First-principles data

With PBEsol+DMFT, we obtain for Heusler Co2MnSi (Fm-3m, no. 225) a max. long-lived d moment (PM state) of 3.303 μB and a largest instantaneous d-electron local moment of 3.502 μB.

With PBEsol+DMFT, we obtain for MoSi3C4 (Cm) a max. long-lived d moment (PM state) of 0.363 μB, a largest instantaneous d-electron local moment of 1.799 μB and a quasiparticle mass enhancement of 1.248.

With PBEsol+DMFT, we obtain for PtSnNbS6 (P3m1, no. 156) a max. long-lived d moment (PM state) of 0.247 μB, a largest instantaneous d-electron local moment of 1.675 μB and a quasiparticle mass enhancement of 1.175.

Calculations on Co2Ru5 (R-3m, no. 166) with PBEsol+DMFT yield a max. long-lived d moment (PM state) of 0.761 μB and a largest instantaneous d-electron local moment of 1.656 μB.

Calculations on MnCs2I6 (Fm-3m, no. 225) with PBEsol+DMFT yield a max. long-lived d moment (PM state) of 3.773 μB and a largest instantaneous d-electron local moment of 3.938 μB.

With PBEsol+DMFT, we obtain for Ti3NiS6 (R-3) a max. long-lived d moment (PM state) of 0.310 μB, a largest instantaneous d-electron local moment of 1.502 μB and a quasiparticle mass enhancement of 1.455.

With PBEsol+DMFT, we obtain for Ag2V3 (I4/mmm, no. 139) a max. long-lived d moment (PM state) of 0.303 μB, a largest instantaneous d-electron local moment of 1.990 μB and a quasiparticle mass enhancement of 1.294.

Calculations on TiSc2Mg2 (I4/mmm, no. 139) (+2.25% shear strain between [001] and [110]) with PBEsol+DMFT yield a max. long-lived d moment (PM state) of 0.255 μB, a largest instantaneous d-electron local moment of 1.707 μB and a quasiparticle mass enhancement of 1.106.

Calculations on Cu8V (I4/mmm, no. 139) with PBEsol+DMFT yield a max. long-lived d moment (PM state) of 2.782 μB and a largest instantaneous d-electron local moment of 3.117 μB.

With PBEsol+DMFT, we obtain for a (0001)-oriented MnSr3N3 surface (P63/m, no. 176) (10.4 Å film) a max. long-lived d moment (PM state) of 1.946 μB and a largest instantaneous d-electron local moment of 2.421 μB.

With PBEsol+DMFT, we obtain for Mo2Si3C5 (R3m, no. 160) (+2% biaxial strain in the (0001) plane, other dimensions held) a max. long-lived d moment (PM state) of 0.251 μB, a largest instantaneous d-electron local moment of 1.751 μB and a quasiparticle mass enhancement of 1.201.

With PBEsol+DMFT, we obtain for Cu3Pd3Cr (P63/m, no. 176) (remark: not the ground state) a max. long-lived d moment (PM state) of 4.124 μB and a largest instantaneous d-electron local moment of 4.239 μB.

With PBEsol+DMFT, we obtain for ilmenite-type ZnTiO3 (R-3) a max. long-lived d moment (PM state) of 0.000 μB and a largest instantaneous d-electron local moment of 1.172 μB.

Calculations on TiIn2AlO6 (R3) (-1% biaxial strain in the (0001) plane) with PBEsol+DMFT yield a max. long-lived d moment (PM state) of 0.959 μB and a largest instantaneous d-electron local moment of 1.335 μB.

With PBEsol+DMFT, we obtain for D022 Al3V a max. long-lived d moment (PM state) of 0.165 μB, a largest instantaneous d-electron local moment of 1.844 μB and a quasiparticle mass enhancement of 1.254.

With PBEsol+DMFT, we obtain for Cu2AuNi3 (P6/mmm, no. 191) a max. long-lived d moment (PM state) of 0.321 μB, a largest instantaneous d-electron local moment of 1.013 μB and a quasiparticle mass enhancement of 2.100.

With PBEsol+DMFT, we obtain for Co7Ru (I4/mmm) a max. long-lived d moment (PM state) of 1.307 μB, a largest instantaneous d-electron local moment of 1.770 μB and a quasiparticle mass enhancement of 3.633.

With PBEsol+DMFT, we obtain for the neutral point defect V(Co) in Co2FeS4 (I41/amd, no. 141) (28-atom cell) a max. long-lived d moment (PM state) of 0.811 μB and a largest instantaneous d-electron local moment of 1.987 μB.

Calculations on SnAlIr2Fe12 (P2/m, no. 10) with PBEsol+DMFT yield a max. long-lived d moment (PM state) of 2.312 μB and a largest instantaneous d-electron local moment of 2.624 μB.

With PBEsol+DMFT, we obtain for TiZrSnSe6 (Cm, no. 8) a max. long-lived d moment (PM state) of 0.000 μB and a largest instantaneous d-electron local moment of 1.447 μB.

Calculations on Zr3NiO (Cmcm) (-0.5% uniaxial strain along [100]) with PBEsol+DMFT yield a max. long-lived d moment (PM state) of 0.043 μB, a largest instantaneous d-electron local moment of 1.060 μB and a quasiparticle mass enhancement of 1.058.

With PBEsol+DMFT, we obtain for Hf2Zr2Ni3As8 (P-4m2) a max. long-lived d moment (PM state) of 0.045 μB and a largest instantaneous d-electron local moment of 0.970 μB.

Calculations on CuBa2O3 (Immm, no. 71) with PBEsol+DMFT yield a max. long-lived d moment (PM state) of 0.050 μB and a largest instantaneous d-electron local moment of 0.689 μB.

Calculations on the neutral point defect S(V) in V2WTaS8 (P-6m2, no. 187) (36-atom cell) with PBEsol+DMFT yield a max. long-lived d moment (PM state) of 0.585 μB and a largest instantaneous d-electron local moment of 1.868 μB.

With PBEsol+DMFT, we obtain for Mn2N (P63/mmc, no. 194) (+1.2% biaxial strain in the (0001) plane) a max. long-lived d moment (PM state) of 0.418 μB, a largest instantaneous d-electron local moment of 2.057 μB and a quasiparticle mass enhancement of 1.547.

Calculations on Ni5Pd2Fe (I4/mmm, no. 139) with PBEsol+DMFT yield a max. long-lived d moment (PM state) of 2.627 μB and a largest instantaneous d-electron local moment of 2.824 μB.

With PBEsol+DMFT, we obtain for PdCaS2O (Cmcm, no. 63) a max. long-lived d moment (PM state) of 0.191 μB, a largest instantaneous d-electron local moment of 0.964 μB and a quasiparticle mass enhancement of 1.174.

With PBEsol+DMFT, we obtain for FeNaRb2H6 (P-3m1, no. 164) a max. long-lived d moment (PM state) of 1.137 μB and a largest instantaneous d-electron local moment of 1.626 μB.

Calculations on MoZrN (P31m, no. 157) with PBEsol+DMFT yield a max. long-lived d moment (PM state) of 0.066 μB, a largest instantaneous d-electron local moment of 1.761 μB and a quasiparticle mass enhancement of 1.077.

Calculations on IrNbMg2 (F-43m, no. 216) with PBEsol+DMFT yield a max. long-lived d moment (PM state) of 0.000 μB and a largest instantaneous d-electron local moment of 1.787 μB.

Calculations on the neutral point defect Li(i) in double perovskite NiMoBa2O6 (Fm-3m, no. 225) (40-atom cell) with PBEsol+DMFT (remark: not the ground state) yield a max. long-lived d moment (PM state) of 1.868 μB and a largest instantaneous d-electron local moment of 1.914 μB.

Calculations on a (100)-oriented Al2Ni2Y surface (I4/mmm, no. 139) (3.9 Å film) with PBEsol+DMFT yield a max. long-lived d moment (PM state) of 0.055 μB, a largest instantaneous d-electron local moment of 0.989 μB and a quasiparticle mass enhancement of 1.123.